Sr2FeTaO6 (space group P4/mmm)
functional: MACE-MPA-0 (machine-learned potential)
cell volume V: 131.3 Å³
number of atoms in the cell: 10

PNH3I3 (space group Cm)
functional: optB86b-vdW
volume of the unit cell: 354.7 Å³
number of formula units Z: 2

Co2Te3 (space group R-3)
functional: LDA
remark: doubtful
unit cell volume (hexagonal axes): 580.9 Å³
number of atoms in the cell: 30
volume per atom: 19.36 Å³

PdCuBe (space group P4/mmm)
functional: r²SCAN
cell volume V (12 atoms): 135.4 Å³
volume per atom: 11.28 Å³

Ca4Ni3(CN)2C (space group C2/m)
functional: r²SCAN
unit-cell volume: 355.7 Å³
number of formula units Z: 2

delta-TiCu (space group P4/mmm)
functional: PBEsol
unit cell volume (2 atoms): 27.31 Å³

CuMn3Te3Br (space group P63/mmc)
functional: r²SCAN
volume of the conventional unit cell (Z = 2): 393.3 Å³

BiSb3S4F4 (space group Pm)
functional: PET-MAD-S 1.6+D3(BJ) (machine-learned potential)
unit cell volume: 224.0 Å³
number of atoms in the cell: 12

La2RuCuC (space group P4/mmm)
functional: HSE06
cell volume V: 108.4 Å³
number of formula units Z: 1
volume per atom: 21.69 Å³

Li2GaAlO4 (space group I-4)
functional: r2SCAN+D3(BJ)
unit-cell volume: 163.8 Å³
number of formula units Z: 2

K2P4O11 (space group C2)
functional: r²SCAN
volume of the conventional unit cell (Z = 2): 564.7 Å³
volume per atom: 16.61 Å³

SrPtSb2 (space group P21/m)
functional: r2SCAN+rVV10
volume of the unit cell: 212.5 Å³
number of formula units Z: 2

omega-zirconium
functional: PBEsol
volume of the conventional unit cell: 66.68 Å³
number of atoms in the cell: 3

ZrSn3O8 (space group I-42m)
functional: MACE-MPA-0 (machine-learned potential)
unit-cell volume (24 atoms): 285.8 Å³
volume per atom: 11.91 Å³

TiV4Nb (space group F-43m)
functional: r²SCAN
unit cell volume: 357.8 Å³
number of formula units Z: 4

NaPb4B3N6 (space group Im-3m)
functional: HSE06
unit-cell volume: 433.7 Å³
number of atoms in the cell: 28

Mg4SnC2Sb (space group P-6m2)
functional: r2SCAN+SOC
cell volume V: 144.6 Å³
number of formula units Z: 1
volume per atom: 18.07 Å³

Mg2CuNiGe2 (space group Ibam)
functional: r²SCAN
volume of the conventional unit cell: 382.8 Å³
number of formula units Z: 4
volume per atom: 15.95 Å³

Pb3SnTe4 (space group C2/m)
functional: PBEsol
unit cell volume (Z = 2): 522.2 Å³
volume per atom: 32.64 Å³

Sc2SbSe (space group Pmmn)
functional: HSE06
unit cell volume (8 atoms): 185.5 Å³

In2Ga2AlP5 (space group Cm)
functional: SevenNet-l3i5 (machine-learned potential)
conventional cell volume: 458.3 Å³
number of formula units Z: 2
volume per atom: 22.91 Å³

Pd3BiSbTe2 (space group P3m1)
functional: r2SCAN+rVV10
cell volume V (7 atoms): 159.7 Å³

Sc4PtZnAlGa (space group R3m)
functional: r²SCAN
unit-cell volume (hexagonal axes): 447.9 Å³
number of formula units Z: 3

Ba5BiSbO2 (space group Cm)
functional: PBEsol+D3
cell volume: 586.6 Å³
number of atoms in the cell: 18